Calculated properties

ReSe₂Te₄W₂ (#156) by r²SCAN+rVV10 → unit cell volume 224.0 Å³, number of atoms in the cell 9
Rh₂RuZr₃ (#164) by PBEsol → unit cell volume (Z = 1) 102.6 Å³, volume per atom 17.09 Å³
BiCa₂MgN (#123) by LDA → unit cell volume 100.4 Å³, number of formula units Z 1
LiBaZnF6 (P312) by mBEEF → unit cell volume 132.5 Å³, number of formula units Z 1
Ag₂LaP₂Sr (#164) by PBEsol → unit cell volume (6 atoms) 132.9 Å³
MoS₈W₂Zr (#187) by rev-vdW-DF2 → unit cell volume (Z = 1) 227.1 Å³
CaCl₂ (#225) by PW91 → unit cell volume (12 atoms) 305.7 Å³
L12-ordered AgAu₃ by SevenNet-l3i5 (machine-learned potential) → unit cell volume 72.37 Å³, number of atoms in the cell 4, volume per atom 18.09 Å³